{"formula": "tetragonal CaAuAl6", "sg": "P4/mmm", "xc": "r2SCAN", "unit cell volume [Å³]": 158.0, "number of formula units Z": 1}